## sodium nickel aluminum oxide NaNi2AlO6 (P2/c, #13)
r²SCAN+rVV10 results
volume of the conventional unit cell (Z = 2): 224.4 Å³

## luzonite-type Ga3InP4
DFT-PBE results
volume of the conventional unit cell: 179.9 Å³
number of formula units Z: 1

## protactinium technetium germanide PaTcGe (Pnma, #62)
DFT-r2SCAN results
volume of the conventional unit cell (Z = 4): 230.3 Å³
volume per atom: 19.19 Å³

## zirconium aluminum molybdenum nitride ZrAlMoN3 (I4mm, #107)
DFT-PBEsol results
volume of the conventional unit cell: 121.3 Å³
number of atoms in the cell: 12

## Sn2GeO4 (P42/mbc)
r²SCAN+rVV10 results
volume of the conventional unit cell (28 atoms): 406.0 Å³

## epsilon-Fe2N-type CW2
DFT-PBEsol results
volume of the conventional unit cell (9 atoms): 111.0 Å³

## intermetallic AuAlSn (P4/nmm, #129)
DFT-r2SCAN results
volume of the conventional unit cell: 120.5 Å³
number of formula units Z: 2
volume per atom: 20.08 Å³

## C4H11NO2S (Pmn21, #31)
CHGNet 0.3.0+D3(BJ) (machine-learned potential) results
remark: doubtful: it relaxed to a cell whose proportions differ from the given one's by over 8%
volume of the conventional unit cell (Z = 2): 319.0 Å³
volume per atom: 8.395 Å³

## strontium titanium niobium nitride Sr5Ti4NbN10 (P4/n, #85)
r²SCAN+rVV10 results
volume of the conventional unit cell: 584.4 Å³
number of formula units Z: 2

## R8 Ge (R-3)
Tersoff (force field) results
remark: doubtful: it relaxed to a cell whose proportions differ from the given one's by over 8%
volume of the conventional unit cell (hexagonal axes): 496.1 Å³
number of atoms in the cell: 24
volume per atom: 20.67 Å³

## ordered Mg0.5Cd0.25Zn0.25O (P4mm, #99)
MACE-MPA-0 (machine-learned potential) results
volume of the conventional unit cell: 88.83 Å³
number of atoms in the cell: 8
volume per atom: 11.10 Å³

## Na2Ni2C12O12·2H2O (P21/c)
DFT-r2SCAN results
volume of the conventional unit cell: 703.8 Å³
number of formula units Z: 2

## GeLi2PbS4 (I-42m, #121)
DFT-r2SCAN results
volume of the conventional unit cell: 334.9 Å³
number of formula units Z: 2

## ordered SrGe0.5Si0.5 (Amm2, #38)
r²SCAN+rVV10 results
volume of the conventional unit cell (8 atoms): 223.0 Å³

## intermetallic AgCo3IrAl3 (P4mm, #99)
DFT-PBEsol results
volume of the conventional unit cell (Z = 1): 105.5 Å³

## O8Si3Zr (C2/m, #12)
SevenNet-l3i5+D3(BJ) (machine-learned potential) results
volume of the conventional unit cell: 217.2 Å³
number of formula units Z: 2